Task: estimate the rev-vdW-DF2 result for a two-dimensional structure of SnSi4C3Ge2 (#44) (1 ML).
Answer: energy of cleavage 0.29 J/m^2

Q: What does HSE06 give for La5Y3Sb8 (#166)?
A: The calculated energy gap including spin-orbit interaction is 0.00 eV.

Q: What does r2SCAN+rVV10 give for P63mc PbI2(0001) [4H polytype] on R-3m RbDyO2(10-14), fit 2?
A: The interface separation energy is 0.263 J/m^2, the shortest film–substrate distance is 3.45 Å and the interface dipole potential is 0.377 eV.

Task: estimate the r2SCAN+rVV10 result for ZrNBr (Pmmn).
Answer: band gap pressure coefficient -0.8 meV/GPa, calculated change in band gap per unit volumetric strain 0.02 eV, calculated volume deformation potential of the minimum direct band gap 0.02 eV and bulk modulus 28.7 GPa

Task: estimate the r2SCAN shifted to the HSE06 gap result for BeAl2O4 (Pnma).
Answer: refractive index along the a axis at 589 nm 1.70, refractive index along the b axis at 589 nm 1.71 and index of refraction along c at a wavelength of 589 nm 1.70
In the lab, it shows a refractive index of 1.76 (chrysoberyl, cymophane) and a refractive index of 1.74 (chrysoberyl, mean of principal indices).

Q: What does r2SCAN give for Ag2Al3 (#166)?
A: The ratio of absorption cross-section to particle volume for a small sphere suspended in water at wavelengths of 400 to 700 nm is 8.7 μm²/μm³ and the ratio of absorption cross-section to particle volume for a small sphere suspended in water at wavelengths of 700 to 1350 nm is 1.9 μm²/μm³.

Task: estimate the r2SCAN result for Fe3Te4(210) surface (#227) (remark: perhaps lowered by a distortion).
Answer: surface energy σ 0.35 J/m^2

Task: estimate the r2SCAN result for ordered Mg0.25Zn0.75S (#115).
Answer: heat of formation -1.16 eV atom⁻¹

Q: What does r2SCAN with HSE06 band edges give for a Cr-on-Zn substitution in ordered ZnTe0.5S0.5 (#8) (Wyckoff position 2a (0, 0, 0))?
A: The emission FWHM at 300 K for hole capture in charge state -1 is 0.26 eV.

Q: What does TPSS give for Mg2PbO4 (#12)?
A: The CBM effective mass is 0.24 m_e.

Q: What does r2SCAN+rVV10 give for a film of CsPbCl3 (100) on BaMgF4 (010), fit 2?
A: The interface separation energy is 0.467 J/m^2, the shortest film–substrate distance is 2.56 Å and the interface dipole potential is -0.401 eV.

Q: What does PBEsol give for MgHf2Ni9 (#123) (under biaxial strain of +2.4% in the (001) plane) (remark: doubtful)?
A: The total energy per atom referenced to zero strain is 10.18 meV/atom.